Formula & Symmetry & Case & Theory & Remark & Result \\
\hline
Al$_2$Cu$_2$SeS$_3$ & C2 & - & r²SCAN & signs depend on the cell's orientation & electronic EO coefficient r$_{22}$^el 0.35 pm/V \\
Cu2SnS2Te & Imm2 & - & HSE & - & computed minimum direct band gap 1.048 eV \\
2H-TaLiSe$_2$ & - & - & r2SCAN + spin-orbit coupling & - & r2SCAN band gap with spin-orbit coupling 0.76 eV \\
Ni-Pd-Zn compound Ni$_2$Pd$_6$Zn & Fmmm & - & r2SCAN + spin-orbit coupling & - & magnetic polarization J (spin only) 0.30 T \\
In$_{0.78}$Ga$_{0.17}$Sn$_{0.05}$O$_{1.525}$ glass & - & - & r2SCAN+rVV10 & a learned potential made the glass & density ρ 6.68 g cm⁻³ \\
Hg$_2$C$_2$S$_3$I$_4$ & P2$_1$/c & - & r2SCAN+rVV10 shifted to the HSE06 gap & - & principal index of refraction at λ = 589 nm with vibration direction 27° from c 2.37; index of refraction for b-polarized light (589 nm) 2.47; refractive index n at 26° from [100] (λ = 589 nm) 3.04 \\
KTaS4 & C2/c & - & r2SCAN+rVV10 & - & binding energy per atom relative to free atoms (SOC included) 4.56 eV atom⁻¹ \\
Sb$_2$TeS$_5$ & Cmcm & - & r2SCAN+rVV10 & - & density ρ 3.69 g cm⁻³ \\
hexagonal delafossite copper scandium oxide & - & - & r²SCAN & - & density ρ 4.59 g cm⁻³; cohesive energy per atom 5.99 eV atom⁻¹ \\
BaMo$_2$F$_8$ (barium molybdenum fluoride) & Immm & - & r2SCAN+U & - & minimum Mo–F interatomic distance 2.02 angstrom; minimum Ba–F interatomic distance 2.82 angstrom \\
WFeSi (tungsten iron silicide) & Pnma & double counting: fixed, bands: pbesol, kelvin: 600 & PBEsol+DMFT at 600 K with a fixed double counting & - & magnetic-ion character at the poorer band edge in DMFT, set to 0 if gapless or if a wide band determines the gap 0.00 % \\
double perovskite Ca$_3$WO$_6$ (10-1) deposited on orthorhombic Sb$_2$Se$_3$ (100) & - & - & r2SCAN+rVV10 with HSE06 band edges & - & valence band offset E$_v$(Ca$_3$WO$_6$) − E$_v$(Sb$_2$Se$_3$) -2.29 eV; conduction band offset E$_c$(Ca$_3$WO$_6$) − E$_c$(Sb$_2$Se$_3$) 0.98 eV \\
Ba$_2$GdNpO$_6$ (barium gadolinium neptunium oxide) & Fm-3m & - & r2SCAN+U & - & unsigned quadrupole coupling constant (QCC) of Gd 64.7 MHz; highest nuclear quadrupole resonance frequency of gadolinium 32.4 MHz; oxygen electric field gradient (V$_{zz}$) -1.16 ×10²¹ V/m²; EFG asymmetry parameter η at the O site 0.61; unsigned quadrupole coupling constant (QCC) of O 0.719 MHz; highest nuclear quadrupole resonance frequency of oxygen 0.203 MHz \\
Al2Ge2O7 & P21/c & electrons & HSE06 + spin-orbit coupling & - & 300 K Seebeck coefficient when doped to 1e+18 carriers per cubic centimeter -373 uV/K; 300 K Seebeck coefficient when doped to 1e+19 carriers per cubic centimeter -186 uV/K; 300 K Seebeck coefficient when doped to 1e+20 carriers per cubic centimeter -54 uV/K \\
C$_5$H$_7$I$_3$N$_2$ & P-1 & - & r2SCAN+rVV10 & - & n(C 2p) per atom summed over filled states 2.6; occupied C 2p band center relative to the valence band maximum -5.51 eV; n(H 1s) per atom summed over filled states 0.6; occupied H 1s band center relative to the valence band maximum -6.94 eV; n(N 2p) per atom summed over filled states 3.6; occupied N 2p band center relative to the valence band maximum -6.53 eV \\
Cu5Sn & C2 & - & r²SCAN & - & K$_0$ 138 GPa \\